formula, case, functional, charge-state transition level (+2/+1) under the CBM [eV], charge-state transition level (+1/0) referenced to the VBM [eV], charge-state transition level (+1/0) under the CBM [eV], charge-state transition level (0/-2) referenced to the VBM [eV], charge-state transition level (0/-2) under the CBM [eV]
double perovskite calcium orthotellurate, native oxygen interstitial (O(i)), r2SCAN with HSE06 band edges, 5.12, 1.02, 4.43, 3.52, 1.94